Computed values

When CdAg (I41/amd) is calculated with PBEsol+D3(BJ), the unit cell volume is 138.0 Å³ and the number of formula units Z is 4. We ran PET-OMat-S (machine-learned potential) on Ti2Pd2Sn (R-3m) and found that its unit cell volume (hexagonal axes) is 253.9 Å³ and its number of formula units Z is 3. When BiScO3 (R3c) is calculated with DFT-PBE, the cell volume (hexagonal axes, Z = 6) is 423.5 Å³. We ran DFT-HSE06 on NiAu (P4/nmm) (remark: doubtful: the cell isn't fully relaxed) and found that its unit cell volume is 59.52 Å³ and its number of atoms in the cell is 4. When HgCdSTe (P3m1) is calculated with DFT-PBEsol, the volume of the conventional unit cell is 117.9 Å³, the number of formula units Z is 1 and the volume per atom is 29.46 Å³. When CrIr2Pd (R-3m) is calculated with SevenNet-l3i5 (machine-learned potential), the conventional cell volume (hexagonal axes) is 170.6 Å³ and the number of formula units Z is 3. When TiTaAuC (R3m) is calculated with DFT-PBEsol, the unit-cell volume (hexagonal axes, Z = 3) is 168.3 Å³. We ran r2SCAN+rVV10 on Mn2Sb2S5 (C2/m) and found that its unit cell volume is 389.9 Å³, its number of atoms in the cell is 18 and its volume per atom is 21.66 Å³.